| formula | space group | theory | calculated difference between the minimum direct gap and the fundamental gap with the optimally tuned hybrid functional [eV] | SR exact-exchange weight from optimal tuning [%] | WF spread Ω for the orbital used to tune the hybrid [Å²] |
|---|---|---|---|---|---|
| KPO2F2 | Pnma | an optimally tuned hybrid (PBE-based) | 0.05 | 45.1 | 2.59 |